First-principles data

Within r²SCAN with HSE06 band edges, a fluorine substitutional on oxygen in low-temperature La$_2$WO$_6$ (4a site at x = 0.03, y = 0.94, z = 0.07, growth conditions giving the lowest defect formation energy) (remark: further charges may be stable) is found to have a formation energy with Fermi level at valence band top (charge +1) of -3.35 eV.
Within r2SCAN meta-GGA, type-I clathrate Si(100) surface (top layer half a layer of Si, then 2 Si) is found to have a theoretical gap at face of 0.37 eV.
Within r2SCAN meta-GGA, spinel CdCr$_2$S$_4$ (Fd$\bar{3}$m) is found to have a mean phonon frequency (Cd) of 110 cm-1, a mean phonon frequency (Cr) of 235 cm-1 and a mean phonon frequency (S) of 271 cm-1.
Within HSE06 hybrid DFT, a neutral palladium-site vacancy (site 1 of 4) in Pd$_7$In$_3$ (C2/m) (30-atom supercell, Pd-rich conditions) (remark: doubtful: it includes the strain energy of another functional's geometry) is found to have a formation energy of 1.48 eV.
Within PET-MAD-S 1.6 (machine-learned potential), BaZn2SiGe (Imm2) is found to have a bulk modulus of 55 GPa.
Within BLYP, K$_2$O$_2$ (Cmce) is found to have a theoretical band gap of 2.36 eV.
Cu$_3$(SeO$_3$)$_2$F$_2$ (C2/m) was studied in r²SCAN+rVV10, where its electron effective mass equals 13.00 m_e.
HfTa$_3$V$_8$ (P3m1) was studied in HSE06 hybrid DFT, where its bulk modulus equals 205 GPa.